Computed values

Compound, Symmetry, Method, Remark, Result
BaAuZn3, I4mm, HISS, doubtful: it relaxed to a cell whose proportions differ from the given one's by over 8%, volume of the unit cell 229.2 Å³; number of formula units Z 2; volume per atom 22.92 Å³
ordered Al0.8In0.2P0.4Sb0.6, Imm2, PET-OMat-S (machine-learned potential), -, unit cell volume 543.4 Å³; number of atoms in the cell 20
Ca4SeTe3, Cmmm, HSE06, -, unit cell volume 493.9 Å³; number of formula units Z 2
Ga6P2As3Sb, Cm, SevenNet-l3i5 (machine-learned potential), -, unit-cell volume (24 atoms) 565.4 Å³
RbK4CuAs2, R-3m, PBEsol, -, "conventional cell volume (hexagonal axes, 24 atoms) 737.8 Å³"
beta-Nb3Br8, -, HSE06+D3, -, cell volume V (hexagonal axes) 1616 Å³; number of atoms in the cell 66
Sr2Ag2MgO2Se2, I4/mmm, PBEsol, -, unit cell volume 321.8 Å³; number of formula units Z 2; volume per atom 17.88 Å³
SrPd3P, P4/nmm, r2SCAN, -, volume of the unit cell (10 atoms) 185.7 Å³
AgHgTeI, Pmma, HSE06+D3, -, unit cell volume (Z = 4) 503.4 Å³
HfZrSi2O8, I-4m2, MACE-MPA-0 (machine-learned potential), -, unit cell volume 268.3 Å³; number of formula units Z 2
Ca7Ag16CuSe16, Cm, HSEsol, -, conventional cell volume 1786 Å³; number of atoms in the cell 80; volume per atom 22.32 Å³
In2NP, P3m1, MACE-MPA-0 (machine-learned potential), -, cell volume 82.42 Å³; number of atoms in the cell 4
Ti2ZnAl3, Cmmm, PBEsol, -, volume of the conventional unit cell (12 atoms) 183.3 Å³; volume per atom 15.27 Å³
Sr3Ca3SnSi2, P-62c, GAM, -, volume of the conventional unit cell 596.4 Å³; number of formula units Z 2
Mo3Fe, Pm-3n, r²SCAN+rVV10, -, unit-cell volume (8 atoms) 116.8 Å³; volume per atom 14.60 Å³
Mg2SnO4, Pbam, SOGGA, -, cell volume V (Z = 2) 155.4 Å³
B2 RhBe, -, r2SCAN, -, unit-cell volume (2 atoms) 21.12 Å³
Hf2Zr2N3, R3m, PBEsol, -, cell volume (hexagonal axes) 277.6 Å³; number of formula units Z 3
Ca8Fe3Rh2, Pm-3m, PBE, -, volume of the unit cell (Z = 1) 351.8 Å³
Cd5S4Se, Immm, MACE-MPA-0 (machine-learned potential), -, unit cell volume 428.7 Å³; number of atoms in the cell 20; volume per atom 21.43 Å³
Co3NiAl2Si4, P3m1, r2SCAN, -, unit cell volume (Z = 1) 121.1 Å³
Ca2SeF2, P-3m1, SCAN+rVV10, -, conventional cell volume (Z = 1) 91.34 Å³
ordered CdS0.625Se0.125Te0.25, P2/m, r2SCAN, -, cell volume (16 atoms) 362.7 Å³
Ta2Ge, I4/mcm, PET-OMat-S (machine-learned potential), -, unit cell volume (12 atoms) 203.7 Å³; volume per atom 16.98 Å³
Zr2TiNi, P4/mmm, EAM (force field), -, unit cell volume (Z = 1) 71.72 Å³; volume per atom 17.93 Å³
Mo2Ru, P-3m1, PBEsol, -, unit cell volume 88.71 Å³; number of atoms in the cell 6
ordered Cu2Zn0.5Cd0.5O4, F-43m, SevenNet-l3i5 (machine-learned potential), -, unit-cell volume (56 atoms) 627.5 Å³
RhPd2Pt2, C2/m, PBEsol, -, conventional cell volume (10 atoms) 144.8 Å³
HfGe2SiO8, Pm, r2SCAN, -, cell volume (Z = 1) 116.5 Å³
Ga2Te3, Cc, PET-OMat-S (machine-learned potential), -, unit cell volume (20 atoms) 662.3 Å³; volume per atom 33.11 Å³
NaSnP, P63mc, rev-vdW-DF2, -, unit cell volume 153.2 Å³; number of atoms in the cell 6
LaCu2, P6/mmm, PBEsol, -, unit cell volume 59.22 Å³; number of atoms in the cell 3